[HSE] RuRhGa2 (P4/mmm, tetragonal): unit cell volume (4 atoms) = 53.52 Å³, volume per atom = 13.38 Å³
[r²SCAN] Ir2Ge3 (R-3c, rhombohedral): unit cell volume (hexagonal axes, 30 atoms) = 540.9 Å³
[GGA-PBEsol] half-Heusler yttrium platinum bismuthide: volume of the unit cell = 294.1 Å³, number of formula units Z = 4
[GGA-PBEsol] Pu2Ni2Sn (P4/mbm, tetragonal) (remark: not the ground state): unit cell volume = 187.9 Å³, number of atoms in the cell = 10
[r²SCAN] BaK3 (Fm-3m, cubic): unit-cell volume (Z = 4) = 1189 Å³
[LDA] carbon (C) (R-3m, rhombohedral): unit cell volume (hexagonal axes) = 103.6 Å³, number of atoms in the cell = 12, volume per atom = 8.635 Å³
[r²SCAN] Mg3HfTi2Ag6 (Cmmm, orthorhombic): cell volume V (24 atoms) = 431.5 Å³, volume per atom = 17.98 Å³
[GGA-PBEsol] Hf3ZrO8 (Amm2, orthorhombic): volume of the unit cell = 263.7 Å³, number of formula units Z = 2, volume per atom = 10.99 Å³
[GGA-PBEsol] fluorite-type silicon dioxide (Fm-3m, cubic): unit cell volume (12 atoms) = 94.01 Å³, volume per atom = 7.834 Å³
[LDA] monoclinic copper(II) oxide: conventional cell volume = 82.16 Å³, number of formula units Z = 4
[LDA] ordered Sn0.25Ge0.25Si0.5O2 (C2, monoclinic): unit cell volume (24 atoms) = 330.7 Å³, volume per atom = 13.78 Å³
[HSEsol] CsRbAu2I6 (Cm, monoclinic): conventional cell volume = 838.6 Å³, number of formula units Z = 2
[HSE] SbAsV2O8 (P2, monoclinic): conventional cell volume = 208.1 Å³, number of atoms in the cell = 12, volume per atom = 17.34 Å³
[PET-OMat-S (machine-learned potential)] TiAgAl2 (P4/mmm, tetragonal): unit-cell volume (Z = 1) = 65.02 Å³, volume per atom = 16.25 Å³
[rev-vdW-DF2] Y5CSe4 (R-3m, rhombohedral): volume of the unit cell (hexagonal axes) = 662.7 Å³, number of formula units Z = 3
[r²SCAN] LiFe4Ni15 (P4/mmm, tetragonal): unit cell volume = 215.6 Å³, number of atoms in the cell = 20, volume per atom = 10.78 Å³